compound & space group & theory & cell volume V (24 atoms) [Å³] \\
\hline
Mg$_{2}$PSb$_{3}$ & Cmc2$_{1}$, #36 & GAM & 784.0 \\